G₀W₀@r2SCAN predicts that Li₃N [#191] (on the r2SCAN structure) has a calculated E_gap of 2.30 eV. Experimentally, it has a band gap of 2.2 eV (300 K). r²SCAN gives BaO₈SnV₂ [#12] an electron effective mass along [010] of 1.4 m0 and an electron effective mass along the a axis of 4.2 m0. r²SCAN gives NdO₁₂Sb₅ [#166] an E_f of -1.85 eV/atom. r²SCAN gives Rh₃Si₇Sr [#167] a Vzz at the Sr nucleus of 4.36 ×10²¹ V/m², an electric field gradient asymmetry η at the strontium nucleus of 0.00, an abs(CQ) for Sr of 32.1 MHz, a highest ν_NQR(Sr) of 5.36 MHz, a Vzz at the Rh nucleus of -4.61 ×10²¹ V/m² and an electric field gradient asymmetry η at the rhodium nucleus of 0.37. GGA-PBEsol predicts that Y2ScAlN4 [I-4] has an elastic constant C13 of 130.4 GPa, an elastic constant C33 of 147.3 GPa, an elastic constant C44 of 68.77 GPa and a Voigt-Reuss-Hill Poisson ratio ν_VRH of 0.380. r²SCAN gives O₇Tc₂Y₂ [#227] a V/N of 12.1 Å³ per atom. r2SCAN + spin-orbit coupling gives free carriers (electrons) in HgTe₂Zn [#8] (remark: The undoped crystal's own electrons and holes change the coefficient by 10 μV/K or more up to 10¹⁸ per cm³ at 900 K, and the second set's often at heavier doping and lower temperature too. Those values hang on the gap, and on giving electrons and holes the same relaxation time. r2SCAN usually makes a gap too narrow. HSE06 gives these bands a gap of 0.72 eV) a thermopower at 900 K for a doping level of 1e+18 cm⁻³ of -176 uV/K and a thermopower at 900 K for a doping level of 1e+19 cm⁻³ of -124 uV/K. r²SCAN predicts that Ca₂O₈PaPu [#65] has an electron DOS mass mde of 4.9 m0, an effective density of states in the conduction band at 300 K of 2.7e+20 cm^-3, an energy difference from the first conduction band to the next with the same spin of 0.05 eV, an energy separation to the opposite-spin conduction band minimum of 0.10 eV, a hole effective mass mh* of 1.8 m0 and a mh* (DOS) of 3.6 m0.